Simulation summary

C2 V2 Zr1 (space group Immm) | HSE06 hybrid DFT (remark: without LO-TO splitting) | highest zone-center phonon: 698 cm⁻¹
Hf2 Mo3 Nb1 (space group R3̄m), W_{Hf}, on 1 of 8 sublattice sites | SevenNet-l3i5 (machine-learned potential) | substitution energy: 0.95 eV
Ag1 Cu1 Hg1 Se4 Si1 (space group I4̄) | GGA-PBEsol | shear modulus (Hill average): 19.42 GPa | Young's modulus (Hill average): 52.87 GPa | elastic constant C11: 82.05 GPa | elastic constant C12: 56.00 GPa | elastic constant C13: 55.68 GPa | elastic constant C33: 74.39 GPa
HP3-SiS₂, P_{Si}, growth conditions giving the lowest defect formation energy | r²SCAN with HSE06 band edges | formation energy with Fermi level at valence band top (charge +1): -1.33 eV | formation energy with Fermi level at valence band top (charge 0): 1.32 eV | formation energy with Fermi level at valence band top (charge -1): 4.02 eV | formation energy with Fermi level at valence band top (charge -2): 8.31 eV | formation energy with Fermi level at valence band top (charge -3): 12.55 eV